According to r2SCAN, tetragonal LuRu$_2$Si$_2$ (I4/mmm, No. 139) has a formation energy of -0.9 eV per atom.